PET-OMAD-S (machine-learned potential) gives Be2YNbGe2 (No. 164) a cell volume of 91.12 Å³ and a number of formula units Z of 1. PBEsol predicts that MoRu12 (No. 204) has a cell volume (Z = 2) of 362.9 Å³ and a volume per atom of 13.96 Å³.